[r2SCAN with HSE06 band edges] zirconium tetrafluoride (ZrF₄) [P2₁/c], Liᵢ (remark: further charges may be stable): PL FWHM (300 K, hole capture, initial charge 0) = 0.77 eV
[r2SCAN with HSE06 band edges] rubidium tungstate (Rb₂WO₄) [C2/m], Ba(Rb), Wyckoff site 4i, x = 0.01, y = 0, z = 0.24 (remark: further charges may be stable): PL FWHM (300 K, hole capture, initial charge 0) = 0.77 eV
[r2SCAN+rVV10 with HSE06 band edges] La1 P1 S4 [I4₁/acd], Cl(S), 32g site at (0.1, 0.11, 0.0): PL FWHM (300 K, hole capture, initial charge 0) = 0.60 eV
[r2SCAN with HSE06 band edges] MgAl2SiN4 [I-42m], Ni on Mg's site: PL FWHM (300 K, electron capture, initial charge +1) = 0.55 eV